{"formula": "Ag7 In1 Mg2 Sb2", "sg": "Cmmm", "xc": "DFT-r2SCAN", "colour CIELAB (L*)": 81, "colour CIELAB (a*)": 1, "colour CIELAB (b*)": 1, "colour CIELAB (C*)": 2}